Computed values

crystal	space group	theory	upper-to-lower edge frequency ratio of the lowest phonon band gap (r2SCAN, 1 if no gap)	zero-point vibrational energy (ZPVE) from the r2SCAN meta-GGA [meV/atom]	harmonic vibrational entropy at 298 K from r2SCAN [J/(mol K)]
Zn7Ga24O4N26	Imm2	r2SCAN, harmonic	1.14	73.9	1086